Task: estimate the r2SCAN meta-GGA result for orthorhombic RuRh6Pt5 (Immm, No. 71).
Answer: absorption of a small sphere in water (400 to 700 nm) 7.3 μm²/μm³ and absorption of a small sphere in water (700 to 1350 nm) 1.5 μm²/μm³

Q: What does DD-RSH-CAM give for O vacancy in AuAsO4 (C2/c) (site 8f at 0.18 0.09 0.78) (remark: further charges may be stable)?
A: The transition level above valence band (0/-1) is 4.35 eV and the transition level below conduction band (0/-1) is 1.30 eV.

Task: estimate the r²SCAN+U result for BaVMo2O8 (P-3m1).
Answer: Curie Weiss temperature 23 K

Q: What does HSE06+D3 give for monoclinic Hg2SO3F4 (P2_1/c, No. 14)?
A: The formation energy is -1.40 eV per atom.

Q: What does r2SCAN meta-GGA give for rhombohedral KBrF6 (R-3m, No. 166)?
A: The formation energy is -1.57 eV per atom.

Task: estimate the r²SCAN+rVV10 result for Li2AgAsI6 (R3).
Answer: mean Bader basin volume (Li) 4.1 Å³, mean Bader basin volume (Ag) 20.7 Å³, mean Bader basin volume (As) 18.6 Å³ and mean Bader basin volume (I) 44.2 Å³

Task: estimate the r2SCAN meta-GGA result for amorphous HfAlON (20.4 at.% Hf, 19.6 at.% Al, 39.6 at.% O and 20.4 at.% N) (remark: a learned potential made the glass).
Answer: static dielectric constant 16.546

Q: What does r²SCAN+U give for orthorhombic CeZr2F11 (Ibam, No. 72)?
A: The formation energy is -4.17 eV per atom.

Q: What does GGA-PBEsol give for cubic ZrPt3 (-1.5% (001) biaxial strain)?
A: The lowest optical phonon at the zone centre (negative if imaginary) is 112.3 cm⁻¹.

Task: estimate the r2SCAN meta-GGA result for monoclinic Be2Si2AsP3 (C2, No. 5).
Answer: formation energy -0.41 eV per atom

Task: estimate the r2SCAN meta-GGA result for MnCr2GeSe6 (R3).
Answer: formation energy -0.60 eV per atom

Q: What does r2SCAN meta-GGA give for orthorhombic Y2ScRhGa3Si2 (Amm2, No. 38)?
A: The states at the Fermi level is 0.24 per eV per atom.